First-principles data

r2SCAN + spin-orbit coupling predicts that Ag2CdSnS4 (Pm) (remark: The undoped crystal's own electrons and holes change the coefficient by 10 μV/K or more up to 10²⁰ per cm³ at 300 K, up to 10²⁰ at 600 K and up to 10²⁰ at 900 K, and the second set's often at heavier doping and lower temperature too. Those values, of which some even have their sign reversed, hang on the gap, and on giving electrons and holes the same relaxation time. r2SCAN can close a real gap. HSE06 gives these bands a gap of 0.41 eV) has an undoped Seebeck coefficient at room temperature in the density-of-states scattering model of -76 uV/K, an undoped Seebeck coefficient at 600 K in the density-of-states scattering model of -60 uV/K and an undoped Seebeck coefficient at 900 K in the density-of-states scattering model of -52 uV/K.
r2SCAN + spin-orbit coupling predicts that LaAlTe₂ (Pm) (remark: The undoped crystal's own electrons and holes change the coefficient by 10 μV/K or more up to 10¹⁸ per cm³ at 600 K and up to 10¹⁹ at 900 K, and the second set's often at heavier doping and lower temperature too. Those values hang on the gap, and on giving electrons and holes the same relaxation time. r2SCAN usually makes a gap too narrow. HSE06 gives these bands a gap of 0.56 eV) has an undoped Seebeck coefficient at room temperature in the density-of-states scattering model of 700 uV/K, an undoped Seebeck coefficient at 600 K in the density-of-states scattering model of 354 uV/K and an undoped Seebeck coefficient at 900 K in the density-of-states scattering model of 238 uV/K.
r2SCAN + spin-orbit coupling gives Ba₂MgP₂ (Cmc2₁) an undoped Seebeck coefficient at 600 K in the density-of-states scattering model of -766 uV/K and an undoped Seebeck coefficient at 900 K in the density-of-states scattering model of -589 uV/K.
r2SCAN + spin-orbit coupling predicts that YbAgBi (P6₃mc) (remark: The undoped crystal's own electrons and holes change the coefficient by 10 μV/K or more up to 10²¹ per cm³ at 300 K, up to 10²¹ at 600 K and up to 10²¹ at 900 K, and the second set's often at heavier doping and lower temperature too. Those values, of which some even have their sign reversed, hang on the overlap, and on giving electrons and holes the same relaxation time. r2SCAN can close a real gap) has an undoped Seebeck coefficient at room temperature in the density-of-states scattering model of -82 uV/K, an undoped Seebeck coefficient at 600 K in the density-of-states scattering model of -65 uV/K and an undoped Seebeck coefficient at 900 K in the density-of-states scattering model of -61 uV/K.
HSE06 + spin-orbit coupling predicts that BaMgBiF (P4/nmm) has an undoped Seebeck coefficient at 600 K in the density-of-states scattering model of -355 uV/K and an undoped Seebeck coefficient at 900 K in the density-of-states scattering model of -230 uV/K.
r2SCAN + spin-orbit coupling predicts that Ag₂CdSiSeS₃ (Cm) (remark: The undoped crystal's own electrons and holes change the coefficient by 10 μV/K or more up to 10¹⁸ per cm³ at 900 K, and the second set's often at heavier doping and lower temperature too. Those values hang on the gap, and on giving electrons and holes the same relaxation time. r2SCAN usually makes a gap too narrow. HSE06 gives these bands a gap of 1.85 eV) has an undoped Seebeck coefficient at 900 K in the density-of-states scattering model of -661 uV/K.
HSE06 + spin-orbit coupling gives Cu₃AsSeS₃ (Cm) an undoped Seebeck coefficient at room temperature in the density-of-states scattering model of -284 uV/K, an undoped Seebeck coefficient at 600 K in the density-of-states scattering model of -244 uV/K and an undoped Seebeck coefficient at 900 K in the density-of-states scattering model of -167 uV/K.
HSE06 hybrid DFT predicts that TlTmSe₂ (R3̄m) has an undoped Seebeck coefficient at 900 K in the density-of-states scattering model of 850 uV/K.
HSE06 + spin-orbit coupling gives SrZn2N2 (P-3m1) an undoped Seebeck coefficient at 900 K in the density-of-states scattering model of -912 uV/K.
r2SCAN + spin-orbit coupling predicts that SrAs₃ (C2/m) (remark: The undoped crystal's own electrons and holes change the coefficient by 10 μV/K or more up to 10²⁰ per cm³ at 300 K, up to 10²⁰ at 600 K and up to 10²⁰ at 900 K, and the second set's often at heavier doping and lower temperature too. Those values, of which some even have their sign reversed, hang on the overlap, and on giving electrons and holes the same relaxation time. r2SCAN can close a real gap) has an undoped Seebeck coefficient at room temperature in the density-of-states scattering model of 7 uV/K, an undoped Seebeck coefficient at 600 K in the density-of-states scattering model of 13 uV/K and an undoped Seebeck coefficient at 900 K in the density-of-states scattering model of 19 uV/K.
r2SCAN + spin-orbit coupling predicts that Bi₃AsTe₃ (P2₁/m) (remark: The undoped crystal's own electrons and holes change the coefficient by 10 μV/K or more up to 10²⁰ per cm³ at 300 K, up to 10²¹ at 600 K and up to 10²¹ at 900 K, and the second set's often at heavier doping and lower temperature too. Those values, of which some even have their sign reversed, hang on the overlap, and on giving electrons and holes the same relaxation time. r2SCAN can close a real gap. HSE06 gives these bands no gap) has an undoped Seebeck coefficient at room temperature in the density-of-states scattering model of -60 uV/K, an undoped Seebeck coefficient at 600 K in the density-of-states scattering model of -93 uV/K and an undoped Seebeck coefficient at 900 K in the density-of-states scattering model of -102 uV/K.
HSE06 + spin-orbit coupling predicts that Cu4HfTe4 (I-42m) has an undoped Seebeck coefficient at 900 K in the density-of-states scattering model of 56 uV/K.
r2SCAN + spin-orbit coupling gives rock-salt HfC (Fm3̄m) (remark: The undoped crystal's own electrons and holes change the coefficient by 10 μV/K or more up to 10²¹ per cm³ at 300 K, up to 10²¹ at 600 K and up to 10²¹ at 900 K, and the second set's often at heavier doping and lower temperature too. Those values, of which some even have their sign reversed, hang on the overlap, and on giving electrons and holes the same relaxation time. r2SCAN can close a real gap. HSE06 gives these bands no gap) an undoped Seebeck coefficient at room temperature in the density-of-states scattering model of -7 uV/K, an undoped Seebeck coefficient at 600 K in the density-of-states scattering model of -7 uV/K and an undoped Seebeck coefficient at 900 K in the density-of-states scattering model of -9 uV/K.
r2SCAN + spin-orbit coupling predicts that BaSi (Cmcm) (remark: The undoped crystal's own electrons and holes change the coefficient by 10 μV/K or more up to 10²⁰ per cm³ at 300 K, up to 10²⁰ at 600 K and up to 10²¹ at 900 K, and the second set's often at heavier doping and lower temperature too. Those values, of which some even have their sign reversed, hang on the overlap, and on giving electrons and holes the same relaxation time. r2SCAN can close a real gap. HSE06 gives these bands no gap) has an undoped Seebeck coefficient at room temperature in the density-of-states scattering model of 38 uV/K, an undoped Seebeck coefficient at 600 K in the density-of-states scattering model of 51 uV/K and an undoped Seebeck coefficient at 900 K in the density-of-states scattering model of 48 uV/K.
HSE06 + spin-orbit coupling gives HfTiS₄ (C2/m) an undoped Seebeck coefficient at 600 K in the density-of-states scattering model of 320 uV/K and an undoped Seebeck coefficient at 900 K in the density-of-states scattering model of 292 uV/K.
r2SCAN + spin-orbit coupling predicts that PdSO4 (C2/c) (remark: The undoped crystal's own electrons and holes change the coefficient by 10 μV/K or more up to 10¹⁸ per cm³ at 900 K, and the second set's often at heavier doping and lower temperature too. Those values hang on the gap, and on giving electrons and holes the same relaxation time. r2SCAN usually makes a gap too narrow. HSE06 gives these bands a gap of 3.15 eV; The holes are so heavy that they may hop rather than move in bands, which the calculation assumes) has an undoped Seebeck coefficient at 900 K in the density-of-states scattering model of -573 uV/K.